Simulation summary

compound; space group; method; result
LaGaSe2; Pmc21; HISS; volume of the unit cell (8 atoms) 198.1 Å³
Mn2NBr; I-42d; r2SCAN; "volume of the unit cell 294.9 Å³; number of atoms in the cell 16"
Mg6SnPbNF; F-43m; SevenNet-0 (machine-learned potential); "volume of the unit cell 721.0 Å³; number of atoms in the cell 40"
orthorhombic PtSi; Pnma; r2SCAN+rVV10; volume of the unit cell (Z = 4) 120.1 Å³
LaAu3C3; C2/m; r2SCAN; "volume of the unit cell 1973 Å³; number of atoms in the cell 112"
Ho2Nb3Si4; P21/c; r2SCAN; "volume of the unit cell (18 atoms) 320.9 Å³; volume per atom 17.83 Å³"
HfNiGeSi; Pmn21; PBEsol; "volume of the unit cell 117.2 Å³; number of formula units Z 2"
LiTlIn2C2; P-6m2; r2SCAN; "volume of the unit cell (Z = 1) 110.1 Å³; volume per atom 18.35 Å³"
FeCoSn4; I422; r2SCAN; "volume of the unit cell 228.5 Å³; number of atoms in the cell 12"
CdZnTe2; R3m; PBE; "volume of the unit cell (hexagonal axes) 396.4 Å³; number of formula units Z 3"
ScTe; P63/mmc; r2SCAN+rVV10; "volume of the unit cell 200.6 Å³; number of formula units Z 4; volume per atom 25.07 Å³"
GeSi7; P3m1; Tersoff (force field); "volume of the unit cell 162.7 Å³; number of formula units Z 1"
AuAlSe2; P3m1; PBEsol; "volume of the unit cell (4 atoms) 98.86 Å³; volume per atom 24.71 Å³"
SrLaCuN2; I41/amd; r2SCAN; "volume of the unit cell 713.6 Å³; number of formula units Z 8"
VOF; R-3; PBEsol; volume of the unit cell (hexagonal axes, 54 atoms) 573.2 Å³
Li2Pt5Zn5; Cmm2; PET-MAD-S 1.6 (machine-learned potential); volume of the unit cell (24 atoms) 400.0 Å³